crystal	symmetry	theory	result
ZrCrP	Pnma, #62	r²SCAN	states at the Fermi level per eV per atom of its element (Zr 4d) 0.31; states at the Fermi level per eV per atom of its element (Cr 3d) 0.36; states at the Fermi level per eV per atom of its element (P 3p) 0.044
MgRu2As2	I4/mmm, #139	r²SCAN	states at the Fermi level per eV per atom of its element (Ru 4d) 0.40; states at the Fermi level per eV per atom of its element (As 4s) 0.040; states at the Fermi level per eV per atom of its element (As 4p) 0.15
Zr2Au3Al4	Cmce, #64	r²SCAN	states at the Fermi level per eV per atom of its element (Zr 4d) 0.68; states at the Fermi level per eV per atom of its element (Au 5d) 0.076; states at the Fermi level per eV per atom of its element (Al 3p) 0.18
CaCuSn2	Immm, #71	r²SCAN	states at the Fermi level per eV per atom of its element (Ca 3d) 0.24; states at the Fermi level per eV per atom of its element (Cu 3d) 0.074; states at the Fermi level per eV per atom of its element (Sn 5s) 0.049; states at the Fermi level per eV per atom of its element (Sn 5p) 0.31
Sc3AgGa5	P-62m, #189	r²SCAN	states at the Fermi level per eV per atom of its element (Sc 3d) 0.73; states at the Fermi level per eV per atom of its element (Ag 4d) 0.12; states at the Fermi level per eV per atom of its element (Ga 4s) 0.093; states at the Fermi level per eV per atom of its element (Ga 4p) 0.21
ordered Ta0.75Nb0.25	P4/mmm, #123	r²SCAN	states at the Fermi level per eV per atom of its element (Ta 5d) 1.12; states at the Fermi level per eV per atom of its element (Nb 4d) 1.09
CaY4Cu5	P4/mmm, #123	r²SCAN	states at the Fermi level per eV per atom of its element (Ca 3d) 0.52; states at the Fermi level per eV per atom of its element (Y 4d) 0.77; states at the Fermi level per eV per atom of its element (Cu 3d) 0.089
La7Bi2SbN2	I4/mmm, #139	r²SCAN+rVV10	states at the Fermi level per eV per atom of its element (N 2p) 0.075
Ba2Mg4Sn3Sb	P-4m2, #115	r²SCAN	states at the Fermi level per eV per atom of its element (Ba 5d) 0.095; states at the Fermi level per eV per atom of its element (Sn 5s) 0.012; states at the Fermi level per eV per atom of its element (Sn 5p) 0.38; states at the Fermi level per eV per atom of its element (Sb 5s) 0.044; states at the Fermi level per eV per atom of its element (Sb 5p) 0.24
ScNbAs	Pnma, #62	r²SCAN	states at the Fermi level per eV per atom of its element (Sc 3d) 0.51; states at the Fermi level per eV per atom of its element (Nb 4d) 0.57; states at the Fermi level per eV per atom of its element (As 4s) 0.006; states at the Fermi level per eV per atom of its element (As 4p) 0.055
Pd5TeSe8	Cm, #8	r²SCAN	states at the Fermi level per eV per atom of its element (Pd 4d) 0.39; states at the Fermi level per eV per atom of its element (Te 5s) 0.008; states at the Fermi level per eV per atom of its element (Te 5p) 0.46; states at the Fermi level per eV per atom of its element (Se 4p) 0.47
MgNiIr	Imma, #74	r²SCAN	states at the Fermi level per eV per atom of its element (Ni 3d) 0.79; states at the Fermi level per eV per atom of its element (Ir 5d) 0.98
MgAuGa2	Cmcm, #63	r²SCAN	states at the Fermi level per eV per atom of its element (Au 5d) 0.068; states at the Fermi level per eV per atom of its element (Ga 4s) 0.065; states at the Fermi level per eV per atom of its element (Ga 4p) 0.31
BiP5	P21/m	r²SCAN	states at the Fermi level per eV per atom of its element (Bi 6s) 0.004; states at the Fermi level per eV per atom of its element (Bi 6p) 0.052; states at the Fermi level per eV per atom of its element (P 3p) 0.020
Ca6Zn16N	Im-3m, #229	r²SCAN	states at the Fermi level per eV per atom of its element (Ca 3d) 0.84; states at the Fermi level per eV per atom of its element (Zn 3d) 0.011; states at the Fermi level per eV per atom of its element (N 2p) 0.16
CaIrPdSn2	P4/nmm, #129	r²SCAN	states at the Fermi level per eV per atom of its element (Ca 3d) 0.42; states at the Fermi level per eV per atom of its element (Ir 5d) 0.52; states at the Fermi level per eV per atom of its element (Pd 4d) 0.25; states at the Fermi level per eV per atom of its element (Sn 5s) 0.058; states at the Fermi level per eV per atom of its element (Sn 5p) 0.48
Y6In3Al	P21/m	r²SCAN	states at the Fermi level per eV per atom of its element (Y 4d) 0.69; states at the Fermi level per eV per atom of its element (In 5s) 0.018; states at the Fermi level per eV per atom of its element (In 5p) 0.24; states at the Fermi level per eV per atom of its element (Al 3p) 0.18
Ni2AuAl	Pmmn, #59	r²SCAN	states at the Fermi level per eV per atom of its element (Ni 3d) 0.53; states at the Fermi level per eV per atom of its element (Au 5d) 0.11; states at the Fermi level per eV per atom of its element (Al 3p) 0.25
NaAmO2	I41/amd, #141	r²SCAN	states at the Fermi level per eV per atom of its element (Am 6d) 0.036; states at the Fermi level per eV per atom of its element (Am 5f) 1.26; states at the Fermi level per eV per atom of its element (O 2p) 0.10
Y4PtPTe2	P2/m, #10	r²SCAN+rVV10	states at the Fermi level per eV per atom of its element (Y 4d) 0.84; states at the Fermi level per eV per atom of its element (Pt 5d) 0.13; states at the Fermi level per eV per atom of its element (P 3p) 0.093; states at the Fermi level per eV per atom of its element (Te 5s) 0.010; states at the Fermi level per eV per atom of its element (Te 5p) 0.099
GdCoGa5	P4/mmm, #123	r²SCAN	states at the Fermi level per eV per atom of its element (Gd 5d) 0.28; states at the Fermi level per eV per atom of its element (Gd 4f) 0.060; states at the Fermi level per eV per atom of its element (Co 3d) 0.49; states at the Fermi level per eV per atom of its element (Ga 4s) 0.036; states at the Fermi level per eV per atom of its element (Ga 4p) 0.16
Y2IrGa2	C2/m, #12	r²SCAN	states at the Fermi level per eV per atom of its element (Y 4d) 0.54; states at the Fermi level per eV per atom of its element (Ir 5d) 0.33; states at the Fermi level per eV per atom of its element (Ga 4s) 0.021; states at the Fermi level per eV per atom of its element (Ga 4p) 0.40
CoRhAl2	P4/mmm	r²SCAN	states at the Fermi level per eV per atom of its element (Co 3d) 0.25; states at the Fermi level per eV per atom of its element (Rh 4d) 0.16; states at the Fermi level per eV per atom of its element (Al 3p) 0.10
Na2ZnSi	Cmcm, #63	r²SCAN	states at the Fermi level per eV per atom of its element (Zn 3d) 0.001; states at the Fermi level per eV per atom of its element (Si 3p) 0.099
Ni2O(PO4)	Pnma, #62	r²SCAN+U	states at the Fermi level per eV per atom of its element (Ni 3d) 0.22; states at the Fermi level per eV per atom of its element (P 3p) 0.006; states at the Fermi level per eV per atom of its element (O 2p) 0.21
Pt5ZnGe	P4/mmm, #123	r²SCAN	states at the Fermi level per eV per atom of its element (Pt 5d) 0.64; states at the Fermi level per eV per atom of its element (Zn 3d) 0.017; states at the Fermi level per eV per atom of its element (Ge 4s) 0.049; states at the Fermi level per eV per atom of its element (Ge 4p) 0.33
PdSn4Se3	Pm, #6	r²SCAN+rVV10	states at the Fermi level per eV per atom of its element (Pd 4d) 0.15; states at the Fermi level per eV per atom of its element (Sn 5s) 0.064; states at the Fermi level per eV per atom of its element (Sn 5p) 0.17; states at the Fermi level per eV per atom of its element (Se 4p) 0.11
MnCo3Ge2	P-3m1, #164	r²SCAN	states at the Fermi level per eV per atom of its element (Mn 3d) 0.30; states at the Fermi level per eV per atom of its element (Co 3d) 0.30; states at the Fermi level per eV per atom of its element (Ge 4s) 0.054; states at the Fermi level per eV per atom of its element (Ge 4p) 0.17
Sr2Pt4AgGe3	P-4m2, #115	r²SCAN	states at the Fermi level per eV per atom of its element (Sr 4d) 0.37; states at the Fermi level per eV per atom of its element (Pt 5d) 0.35; states at the Fermi level per eV per atom of its element (Ag 4d) 0.075; states at the Fermi level per eV per atom of its element (Ge 4s) 0.055; states at the Fermi level per eV per atom of its element (Ge 4p) 0.53
Sr2NiGa	R3m, #160	r²SCAN+rVV10	states at the Fermi level per eV per atom of its element (Sr 4d) 0.69; states at the Fermi level per eV per atom of its element (Ni 3d) 0.64; states at the Fermi level per eV per atom of its element (Ga 4s) 0.049; states at the Fermi level per eV per atom of its element (Ga 4p) 1.00
CeTe	Fm-3m	r²SCAN+rVV10	states at the Fermi level per eV per atom of its element (Ce 5d) 0.85; states at the Fermi level per eV per atom of its element (Ce 4f) 1.01; states at the Fermi level per eV per atom of its element (Te 5s) 0.003; states at the Fermi level per eV per atom of its element (Te 5p) 0.056
scandium trialuminide	I4/mmm, #139	r²SCAN	states at the Fermi level per eV per atom of its element (Sc 3d) 0.76; states at the Fermi level per eV per atom of its element (Al 3p) 0.23